1. Ag2SrBaTe2F2 (space group P4mm, no. 99), substitutional La impurity at the Ba site, in the growth regime where the defect forms most readily: r²SCAN with HSE06 band edges (remark: further charges may be stable) formation energy E_f of the defect with charge +1 for a Fermi level at the top of the valence band -0.50 eV, formation energy E_f of the defect with charge -1 for a Fermi level at the top of the valence band 3.90 eV
2. Fm-3m LiCl(100) on P63mc CdSe(11-20): r²SCAN+rVV10 with HSE06 band edges valence-band offset (film minus the substrate) -1.63 eV, conduction-band offset (film minus the substrate) 4.80 eV
3. Au3CsSe2 (space group P-3m1, no. 164), temperature: 300 K: r²SCAN+rVV10 κ_L ∥ a (within one 100 nm grain) 0.48 W/m·K, κ_L along b in a single 100 nm grain 0.48 W/m·K, intragrain lattice thermal conductivity along c for a grain size of 100 nm 0.33 W/m·K
4. Bi2Se3 (space group P21/m), (100) surface, ending in Se over BiSe: r²SCAN+rVV10 surface relaxation Δz of the outer Se atoms (relative to the slab center, outward positive) -0.02 Å
5. HoRhSi (space group Pnma): r2SCAN meta-GGA plasma frequency 3.04 eV, √⟨v_F²⟩ 3.93 ×10⁵ m/s, resistivity–mean free path product (ρλ) 21.8 ×10⁻¹⁶ Ω m², minimum plasma frequency 2.60 eV, plasma frequency along the direction where it is highest 3.61 eV, ρλ along the most favorable axis 15.3 ×10⁻¹⁶ Ω m²
6. Pt3RhCa2Si4 (space group P-4m2, no. 115): r2SCAN meta-GGA plasma frequency 4.23 eV, √⟨v_F²⟩ 6.18 ×10⁵ m/s, resistivity–mean free path product (ρλ) 17.4 ×10⁻¹⁶ Ω m², minimum plasma frequency 1.88 eV, plasma frequency along the direction where it is highest 5.00 eV, ρλ along the most favorable axis 12.3 ×10⁻¹⁶ Ω m²
7. Y5Pd2Zn (space group I4/mcm): r2SCAN meta-GGA local magnetic moment on Zn 0.04 Bohr magnetons
8. ordered Ni3Sb0.8As0.2 (space group P4/mmm, no. 123): r2SCAN meta-GGA magnetic moment 0.09 Bohr magnetons per atom
9. AlB3SbAs3 (space group Pm): AM05 atomic volume 16.8 Å^3/atom
10. Pd2PtLa2(001) (space group Immm, no. 71), 8.0-Å-thick slab: r2SCAN meta-GGA electronic density of states near the Fermi level (within about 0.2 eV) 0.723 states/eV per atom
11. AuRhMg2 (space group P4/mmm, no. 123): r2SCAN meta-GGA minimum Mg–Rh interatomic distance 2.69 Å, minimum Mg–Au interatomic distance 2.80 Å
12. Ca2Zn2Bi3 (space group C2/m): r²SCAN+rVV10 N_3d(E_F) of Ca in states/(eV·Ca atom) 0.008, N_3d(E_F) of Zn in states/(eV·Zn atom) 0.001, N_6s(E_F) of Bi in states/(eV·Bi atom) 0.001, N_6p(E_F) of Bi in states/(eV·Bi atom) 0.031
13. GaPO3Se (space group P1, no. 1): r2SCAN meta-GGA frequency of the strongest Raman-active phonon 251 cm^-1, area percentage of the strongest Raman peak 30, Raman scattering efficiency S of the strongest mode 140 ×10⁻⁹ per cm per sr, total Raman scattering efficiency 450 ×10⁻⁹ per cm per sr, mean ε_∞ 3.21
14. C11H13CuNO6 (space group P2_1, no. 4): r²SCAN+rVV10 magnetic moment 0.03 Bohr magnetons per atom
15. Au2Mg5Ge (space group Pbam, no. 55): r2SCAN meta-GGA minimum Mg–Ge interatomic distance 2.67 Å, minimum Mg–Au interatomic distance 2.69 Å
16. Ca2Pd(PO4)2 (space group C2/m): r2SCAN meta-GGA mean Bader atomic volume of calcium 12.4 Å3, mean Bader atomic volume of palladium 19.4 Å3, mean Bader atomic volume of phosphorus 2.8 Å3, mean Bader atomic volume of oxygen 14.9 Å3